Computed values

A C substitutional on N in monoclinic LiZnGe<sub>3</sub>N<sub>5</sub> [P2<sub>1</sub>] was studied in r2SCAN, against HSE06's band edges, where its dopant acceptor level above the VBM equals 1.03 eV and its deepest defect level measured from the nearest band edge equals 1.03 eV.
A N substitutional on O in monoclinic KAgV<sub>2</sub>O<sub>6</sub> [C2/c] was studied in r2SCAN, against HSE06's band edges, where its dopant acceptor level above the VBM equals 1.77 eV and its deepest defect level measured from the nearest band edge equals 1.70 eV.
Within r2SCAN, against HSE06's band edges, a P substitutional on S in orthorhombic LiCuZnAl<sub>2</sub>S<sub>5</sub> [C222<sub>1</sub>] is found to have a dopant acceptor level above the VBM of 0.48 eV and a deepest defect level measured from the nearest band edge of 0.48 eV.
A Na substitutional on Sr in cubic BaSr<sub>3</sub>Ti<sub>2</sub>Ge<sub>2</sub>O<sub>12</sub> [Pn-3m] was studied in r2SCAN, against HSE06's band edges, where its dopant acceptor level above the VBM equals 0.34 eV and its deepest defect level measured from the nearest band edge equals 0.34 eV.